First-principles data

* ZnLi4TeO6 (space group C2/c): HSE cell volume V (Z = 4) 447.4 Å³
* Mn3NaN4 (space group Pm-3m): r²SCAN unit cell volume (8 atoms) 74.48 Å³
* MoWO6 (space group Pma2): HISS unit cell volume 219.4 Å³, number of formula units Z 2, volume per atom 13.71 Å³
* In2GeSiO7 (space group Cm): GGA-PBEsol unit cell volume (Z = 2) 274.5 Å³
* Mo2Zr3HfSi4 (space group Amm2): HSE12 cell volume 335.8 Å³, number of formula units Z 2
* Cu2Y (space group Imma): MACE-MPA-0 (machine-learned potential) unit cell volume 218.5 Å³, number of atoms in the cell 12
* paraelectric barium monoaluminate: B3LYP+SOC cell volume V (14 atoms) 213.8 Å³, volume per atom 15.27 Å³
* Mg2Y3Sn (space group P-3m1): r²SCAN unit-cell volume 160.3 Å³, number of atoms in the cell 6
* ZnSiO2 (space group P-3): r²SCAN volume of the unit cell 975.4 Å³, number of atoms in the cell 64
* beta-cesium tin tribromide: GGA-PBEsol volume of the unit cell 378.8 Å³, number of formula units Z 2
* CaF2 (space group Fm-3m): MACE-MPA-0 (machine-learned potential) volume of the unit cell 169.4 Å³, number of formula units Z 4
* bixbyite In2O3 (space group Ia-3): MACE-MPA-0 (a learned potential that was trained on PBE), at its own relaxed structure and not DFT's conventional cell volume (80 atoms) 1092 Å³